First-principles data

Li2GeO3 (lithium metagermanate) in C2/c was studied in hybrid DFT (HSE06), where its net moment equals 0.00 μB/formula unit. Within r2SCAN+rVV10, Ni1 Sr8 Zn2 in C2/m is found to have a net moment of 0.23 μB/formula unit.